PET-OMAD-S (machine-learned potential) gives ordered RuAl₀.₇₅Ga₀.₂₅ in Im-3m a mean linear thermal expansion coefficient at 300 K of 8.835 10⁻⁶/K, a mean Grüneisen parameter at 300 K of 1.928, a heat capacity at constant pressure at 300 K of 45.74 J/(mol K) and an entropy at 298.15 K of 53.86 J/(mol K).

r2SCAN meta-GGA predicts that Ti₂RhSi₂ in C2/m has an energy above hull of 59 meV/atom, a cohesive energy of 5.70 eV/atom, a states at Fermi level of 0.67 per eV per atom, an unenhanced Sommerfeld coefficient of 7.85 mJ/(mol K²) and a density of 5.72 g/cm³.

PBEsol+DMFT gives a (11-20)-oriented Nb₃CrAl₂C₂ surface in P3m1 (4.6 Å thick film) an electronic heat capacity coefficient γ of 14.096 mJ/(mol K²).

r2SCAN+rVV10 predicts that NpI3 in Cmcm has a vibrational entropy (50 K) of 44.0 J/(mol K), a vibrational entropy (100 K) of 97.6 J/(mol K), a vibrational entropy (200 K) of 162.0 J/(mol K), a vibrational entropy (298 K) of 200.8 J/(mol K), a vibrational entropy (600 K) of 270.4 J/(mol K) and a vibrational entropy (1000 K) of 321.2 J/(mol K).

r2SCAN meta-GGA predicts that MgNiRh₄Ga₂ in P4/mmm has an energy above hull of 6 meV/atom, a cohesive energy of 4.80 eV/atom, a states at Fermi level of 0.27 per eV per atom, an unenhanced Sommerfeld coefficient of 5.20 mJ/(mol K²) and a density of 9.81 g/cm³.

r2SCAN meta-GGA predicts that Co₅As₂ in P6₃cm has an energy above hull of 134 meV/atom, a cohesive energy of 4.18 eV/atom, a states at Fermi level of 0.65 per eV per atom, an unenhanced Sommerfeld coefficient of 10.64 mJ/(mol K²) and a density of 9.11 g/cm³.

GGA-PBEsol predicts that YCN₂F in Cmcm has a lowest optical phonon at the zone centre (negative if imaginary) of 131.8 cm⁻¹, a mean electronic relative permittivity of 4.245, a mean linear thermal expansion coefficient at 300 K of 10.21 10⁻⁶/K, a mean Grüneisen parameter at 300 K of 1.024, a heat capacity at constant pressure at 300 K of 89.25 J/(mol K) and an entropy at 298.15 K of 89.35 J/(mol K).

r2SCAN+rVV10 predicts that Y2SnAs in Cmcm has an energy above hull of 32 meV/atom, a cohesive energy of 5.13 eV/atom, a states at Fermi level of 0.35 per eV per atom, an unenhanced Sommerfeld coefficient of 3.32 mJ/(mol K²), a density of 5.93 g/cm³ and a formation energy with spin-orbit coupling of -1.330 eV/atom.

r2SCAN+rVV10 predicts that Hf₀.₃₈La₀.₃₃Si₀.₂₉O₁.₈₃₅ glass (remark: a learned potential made the glass) has a vibrational entropy at 300 K of 2.47 k_B per atom and a zero-point energy of 73.2 meV/atom.

GGA-PBEsol gives SrCaAuP in F-43m a lowest optical phonon at the zone centre (negative if imaginary) of 79.34 cm⁻¹, a mean linear thermal expansion coefficient at 300 K of 17.18 10⁻⁶/K, a mean Grüneisen parameter at 300 K of 1.693, a heat capacity at constant pressure at 300 K of 98.96 J/(mol K), an entropy at 298.15 K of 168.84 J/(mol K) and a birefringence (extraordinary less ordinary index) of 0.000.

r2SCAN meta-GGA predicts that MgP2 in Pna21 has an isochoric heat capacity (50 K) of 11.4 J/(mol K), an isochoric heat capacity (100 K) of 29.7 J/(mol K), an isochoric heat capacity (200 K) of 53.7 J/(mol K), an isochoric heat capacity (298 K) of 63.6 J/(mol K), an isochoric heat capacity (600 K) of 71.7 J/(mol K) and an isochoric heat capacity (1000 K) of 73.8 J/(mol K).

r2SCAN+rVV10 predicts that LiOH in P4/nmm has a vibrational entropy (50 K) of 2.4 J/(mol K), a vibrational entropy (100 K) of 8.4 J/(mol K), a vibrational entropy (200 K) of 24.9 J/(mol K), a vibrational entropy (298 K) of 41.4 J/(mol K), a vibrational entropy (600 K) of 79.8 J/(mol K) and a vibrational entropy (1000 K) of 112.2 J/(mol K). Experiment gives it a standard entropy of 42.8 J/(mol K) (tetragonal, 298 K).

r2SCAN meta-GGA predicts that ordered Mg₀.₇₅Cd₀.₂₅As₂ in C222 has a mean linear thermal expansion coefficient at 300 K of 7.276 10⁻⁶/K, a mean Grüneisen parameter at 300 K of 0.591, a heat capacity at constant pressure at 300 K of 70.32 J/(mol K) and an entropy at 298.15 K of 102.60 J/(mol K).

r2SCAN meta-GGA gives L12 TiRh₃ a heat capacity at constant pressure at 300 K of 98.0 J/(mol K), a specific heat at 300 K of 0.275 J/(g K) and an electrons part of heat capacity of 2.4 J/(mol K).

r2SCAN+rVV10 predicts that Tl₃Sc₂VSe₆ in C2/m has an energy above hull of 22 meV/atom, a cohesive energy of 4.27 eV/atom, a states at Fermi level of 0.10 per eV per atom, an unenhanced Sommerfeld coefficient of 2.9 mJ/(mol K²), a density of 6.84 g/cm³ and a formation energy with spin-orbit coupling of -1.180 eV/atom.

r2SCAN meta-GGA gives SrLaGa₃O₇ in Cmm2 a vibrational entropy (50 K) of 24 J/(mol K), a vibrational entropy (100 K) of 79 J/(mol K), a vibrational entropy (200 K) of 185 J/(mol K), a vibrational entropy (298 K) of 270 J/(mol K), a vibrational entropy (600 K) of 451 J/(mol K) and a vibrational entropy (1000 K) of 596 J/(mol K).

r2SCAN+U gives K₂Fe(SO₄)F₃ in Pbcn a vibrational entropy (50 K) of 30 J/(mol K), a vibrational entropy (100 K) of 88 J/(mol K), a vibrational entropy (200 K) of 190 J/(mol K), a vibrational entropy (298 K) of 267 J/(mol K), a vibrational entropy (600 K) of 429 J/(mol K) and a vibrational entropy (1000 K) of 561 J/(mol K).

PBEsol+DMFT gives P-Ti₃AlC an electronic heat capacity coefficient γ of 7.670 mJ/(mol K²).

PBEsol+DMFT predicts that HfCrN in P4/nmm (under uniaxial strain of +1% in the [001] direction) has an electronic heat capacity coefficient γ of 4.956 mJ/(mol K²).

r2SCAN meta-GGA gives TaWSi in Pnma an energy above hull of 62 meV/atom, a cohesive energy of 7.25 eV/atom, a states at Fermi level of 0.53 per eV per atom, an unenhanced Sommerfeld coefficient of 3.78 mJ/(mol K²), a density of 14.13 g/cm³ and a formation energy with spin-orbit coupling of -0.383 eV/atom.

r2SCAN meta-GGA gives Sc8Ni2Ag in C2/m an energy above hull of 83 meV/atom, a cohesive energy of 4.21 eV/atom, a states at Fermi level of 0.78 per eV per atom, an unenhanced Sommerfeld coefficient of 20.1 mJ/(mol K²) and a density of 4.20 g/cm³.

r2SCAN meta-GGA predicts that Pb2PaZrO8 in Cmmm has an energy above hull of 102 meV/atom, a cohesive energy of 5.81 eV/atom, a states at Fermi level of 0.17 per eV per atom, an unenhanced Sommerfeld coefficient of 4.9 mJ/(mol K²), a density of 8.15 g/cm³ and a formation energy with spin-orbit coupling of -2.401 eV/atom.

r2SCAN meta-GGA gives defect pyrochlore PbTcO₃ an energy above hull of 35 meV/atom, a cohesive energy of 5.00 eV/atom, a states at Fermi level of 0.20 per eV per atom, an unenhanced Sommerfeld coefficient of 2.40 mJ/(mol K²), a density of 8.41 g/cm³ and a formation energy with spin-orbit coupling of -1.430 eV/atom.

r2SCAN meta-GGA predicts that rocksalt ScSe in Fm-3m has an energy above hull of 33 meV/atom, a cohesive energy of 5.08 eV/atom, a states at Fermi level of 0.60 per eV per atom, an unenhanced Sommerfeld coefficient of 2.82 mJ/(mol K²) and a density of 5.06 g/cm³.

PET-OMAD-S (machine-learned potential) predicts that MoAs₂ in C2/m (under 10 GPa pressure) has a lowest optical phonon at the zone centre (negative if imaginary) of 150.3 cm⁻¹, a mean linear thermal expansion coefficient at 300 K of 6.855 10⁻⁶/K, a mean Grüneisen parameter at 300 K of 1.600, a heat capacity at constant pressure at 300 K of 69.06 J/(mol K) and an entropy at 298.15 K of 81.36 J/(mol K).

r2SCAN meta-GGA predicts that LiTiTe₂ in P-3m1 has an energy above hull of 1 meV/atom, a cohesive energy of 3.68 eV/atom, a states at Fermi level of 0.30 per eV per atom, an unenhanced Sommerfeld coefficient of 2.84 mJ/(mol K²), a density of 5.38 g/cm³ and a formation energy with spin-orbit coupling of -0.976 eV/atom.

r2SCAN meta-GGA gives ScPd₆Zn₅ in Cmmm an energy above hull of 6 meV/atom, a cohesive energy of 3.66 eV/atom, a states at Fermi level of 0.28 per eV per atom, an unenhanced Sommerfeld coefficient of 8.0 mJ/(mol K²) and a density of 9.65 g/cm³.

r2SCAN meta-GGA gives YZn₄ in Cmcm an energy above hull of 10 meV/atom, a cohesive energy of 2.36 eV/atom, a states at Fermi level of 0.38 per eV per atom, an unenhanced Sommerfeld coefficient of 4.45 mJ/(mol K²) and a density of 6.59 g/cm³.

r2SCAN meta-GGA gives Pd14AgAl in Amm2 an energy above hull of 42 meV/atom, a cohesive energy of 4.13 eV/atom, a states at Fermi level of 1.10 per eV per atom, an unenhanced Sommerfeld coefficient of 41.4 mJ/(mol K²) and a density of 11.25 g/cm³.

r2SCAN+rVV10 predicts that Rb₆ScS₄ in P6₃mc has an energy above hull of 0.0 meV/atom, a cohesive energy of 3.39 eV/atom, a states at Fermi level of 0.12 per eV per atom, an unenhanced Sommerfeld coefficient of 3.1 mJ/(mol K²) and a density of 2.98 g/cm³.

r2SCAN+rVV10 predicts that ScSe₃ in Cmcm has a vibrational entropy (50 K) of 14.0 J/(mol K), a vibrational entropy (100 K) of 49.6 J/(mol K), a vibrational entropy (200 K) of 106.0 J/(mol K), a vibrational entropy (298 K) of 143.2 J/(mol K), a vibrational entropy (600 K) of 211.2 J/(mol K) and a vibrational entropy (1000 K) of 261.6 J/(mol K).

PBEsol+DMFT gives NbCo₂Cu in Fm-3m an electronic heat capacity coefficient γ of 4.832 mJ/(mol K²).